First-principles data

PET-OMat-S (machine-learned potential) gives tetragonal Ti-Al compound TiAl3 (P4/mmm) a volume of the unit cell (Z = 1) of 65.98 Å³ and a volume per atom of 16.49 Å³.
r2SCAN+rVV10 predicts that orthorhombic CsLiHg2S3 (cesium lithium mercury sulfide) (Pmm2) has a cell volume of 180.1 Å³ and a number of atoms in the cell of 7.
PBE predicts that orthorhombic V-Fe-Nb-Sn compound V2Fe2Nb2Sn5 (Ibam) has a volume of the conventional unit cell of 795.1 Å³ and a number of atoms in the cell of 44.
PBEsol predicts that SrSnWO6 (P312) has a unit cell volume (Z = 1) of 129.7 Å³.
PBEsol gives trigonal Li-Tb-Bi compound Li3TbBi2 (P-3m1) a unit cell volume of 133.4 Å³, a number of formula units Z of 1 and a volume per atom of 22.23 Å³.
PBEsol gives orthorhombic CoWP (cobalt tungsten phosphide) (Pnma) a unit-cell volume of 142.3 Å³ and a number of atoms in the cell of 12.
r2SCAN predicts that cubic PrGaO3 (praseodymium gallium oxide) (Pm-3m) has a unit cell volume of 57.07 Å³, a number of formula units Z of 1 and a volume per atom of 11.41 Å³.
r2SCAN gives monoclinic BeF2 (beryllium fluoride) (C2/c) a unit cell volume of 388.4 Å³ and a number of formula units Z of 12.
r2SCAN predicts that Na5AgTe3 (P-62m) has a cell volume V of 296.6 Å³ and a number of atoms in the cell of 9.
PBEsol gives tetragonal Pu4O4I3Cl (I4mm) a cell volume V of 562.7 Å³ and a number of formula units Z of 2.
r2SCAN predicts that trigonal CsYMnCl6 (cesium yttrium manganese chloride) (P-31c) has a volume of the unit cell of 614.5 Å³ and a number of formula units Z of 2.
LC-ωPBE gives triclinic NbAsP (P-1) a cell volume (6 atoms) of 97.87 Å³.
BLYP predicts that L12 Cu3Au has a volume of the conventional unit cell of 57.31 Å³ and a number of formula units Z of 1.
r2SCAN predicts that BaSi2-type SrGe2 has a unit-cell volume (Z = 8) of 648.7 Å³ and a volume per atom of 27.03 Å³.
EAM (force field) gives cubic Fe-Pt compound FePt (Pm-3m) (remark: not the ground state) a unit-cell volume (Z = 1) of 24.60 Å³.
SOGGA gives hexagonal Mg3RuPd2Ge3 (magnesium ruthenium palladium germanide) (P-62m) a unit cell volume of 141.3 Å³, a number of atoms in the cell of 9 and a volume per atom of 15.70 Å³.
HSE06 gives tetragonal Mg-Y-Ag-Au compound Mg2Y2Ag3Au (I4mm) a volume of the unit cell of 340.8 Å³ and a number of formula units Z of 2.
r2SCAN+rVV10 predicts that Al(SCN)3 (P-31m) has a unit cell volume (20 atoms) of 313.0 Å³ and a volume per atom of 15.65 Å³.
PET-MAD-S 1.6 (machine-learned potential) predicts that orthorhombic HfNb2TaSi4 (hafnium niobium tantalum silicide) (Pmm2) has a volume of the conventional unit cell (8 atoms) of 130.9 Å³.
r2SCAN predicts that trigonal In5S6 (indium sulfide) (P-3m1) has a volume of the conventional unit cell (Z = 1) of 270.7 Å³.
PET-OMat-S (machine-learned potential) predicts that InGa3Al4N8 (R3m) has a volume of the conventional unit cell (hexagonal axes) of 561.0 Å³ and a number of formula units Z of 3.
r2SCAN gives Sm2CuIn3 (P3m1) a cell volume of 147.8 Å³ and a number of atoms in the cell of 6.
PBEsol predicts that Mn2RhAuSb2 (P-4m2) has a cell volume V of 117.1 Å³, a number of formula units Z of 1 and a volume per atom of 19.51 Å³.
r2SCAN predicts that tetragonal BaY2N2 (barium yttrium nitride) (I4/mmm) has a unit cell volume (10 atoms) of 226.1 Å³ and a volume per atom of 22.61 Å³.